DFT results

At the r2SCAN+rVV10 with HSE06 band edges level, a Sb vacancy in Cd₂Sn₂SbP₃ (#5) (remark: further charges may be stable) shows an unpaired electron count at charge 0 of 1 and an unpaired electron count at charge -1 of 0.00.